Calculated properties

crystal & space group & system & theory & calculated gap at face [eV] \\
\hline
Cs$_{2}$H$_{2}$O$_{14}$P$_{4}$Si & P-1, No. 2 & (0 0 1) surface plane, terminated by O over Cs & r²SCAN & 6.04 \\